We ran HSE06 on Ga3V (I4/mmm) (remark: without LO-TO splitting) and found that its highest optical phonon frequency at Γ is 258 1/cm.
We ran r²SCAN on Mn2CuGeS4 (I-42m) (remark: without LO-TO splitting) and found that its highest optical phonon frequency at Γ is 313 1/cm.
When CdSn2Pb2Te5 (P3m1) is calculated with r²SCAN (remark: without LO-TO splitting), the highest optical phonon frequency at Γ is 162 1/cm.
When Ru6NbTi5 (Immm) is calculated with PET-OMAD-S (machine-learned potential) (remark: without LO-TO splitting), the highest optical phonon frequency at Γ is 312 1/cm.
When BeCaSbH (P3m1) is calculated with PET-OMAD-S (machine-learned potential) (remark: without LO-TO splitting), the highest optical phonon frequency at Γ is 1472 1/cm.
When Sr2PdO4 (Cmmm) is calculated with r²SCAN (remark: without LO-TO splitting), the highest optical phonon frequency at Γ is 504 1/cm.
We ran PET-OMat-S (machine-learned potential) on ZnIrPt2 (Cmmm) (remark: without LO-TO splitting) and found that its highest optical phonon frequency at Γ is 194 1/cm.
We ran PET-OMat-S (machine-learned potential) on HgMgSe2 (P-4m2) (+3.6% (001) biaxial strain, out-of-plane dimension fixed) (remark: without LO-TO splitting) and found that its highest optical phonon frequency at Γ is 233 1/cm.